* MoNaFr₂Br₆ (space group Fm3̄m, No. 225): r2SCAN+U+rVV10 shifted to the HSE06 gap direct absorption onset at α = 10 μm⁻¹ 4.11 eV, direct absorption coefficient at 589 nm 0.00 per μm, maximum theoretical PV efficiency for a 0.5-micrometer-thick absorber (direct absorption only) 0.6 %
* B2 AlRu (space group Pm3̄m, No. 221), +0.75% biaxial strain parallel to (110): DFT-LDA minimum optical phonon frequency ω_min at the Γ point (imaginary modes negative) 310.7 cm-1
* MoRuB4 (space group P-6m2), (21-30) surface: r²SCAN specific surface energy 2.96 J m-2
* Cu3Au-type Cu₃Pd, -2% strain applied along the [001] axis: vdW-DF DOS within ~0.2 eV of EF 0.347 states/eV per atom, mean carrier speed at the Fermi energy 7.553 10⁵ m/s
* GaIr₂Ca₈ (space group C2/m, No. 12), 193Ir Mössbauer spectroscopy: r²SCAN chemical isomer shift of Ir relative to iridium metal 2.26 mm/s
* LuPd3 (space group Pm-3m): r²SCAN DOS at the Fermi level 0.50 per eV per atom
* Ba2LuCmO6 (space group Fm-3m): r²SCAN cell volume per atom 16.1 Å3/atom
* BiRhO3 (space group R3c), at 300 K: r²SCAN intragrain lattice thermal conductivity along a for a grain size of 100 nm 5.4 W/m-K, phonon thermal conductivity in the b direction inside one 100 nm grain 5.4 W/m-K, intragranular κ_lat along the c axis (grain size 100 nm) 5.2 W/m-K
* Ni₂PtCoRu₂ (space group P4mm, No. 99), in the Fe₂CoPtNi₂ lattice: GGA-PBEsol DOS within ~0.2 eV of EF 1.204 states/eV per atom, spin polarization near EF -11.91 %, max. atomic spin moment ms 0.771 μ_B, E_MAE (easy axis > 0) 0.008 meV atom⁻¹, uniaxial magnetocrystalline anisotropy constant Ku (positive for easy axis) 0.104 MJ/m³, μ_orb of the most magnetic element 0.026 μ_B
* La3Zn2Al4 (space group C2/m): r²SCAN volume magnetization μ0M 0.039 T, degree of spin polarisation at the Fermi energy 2 %
* TaIrTe4 (space group Pmn21): r2SCAN+rVV10 minimum interatomic separation between neighbouring layers 3.86 Å
* Mg4CuO5 (space group I4/m): HSE magnetic moment 0.10 μB/atom